DFT results

Nb4BC (Fdd2) by PBEsol+DMFT → Sommerfeld parameter γ 10.908 mJ/(mol K²)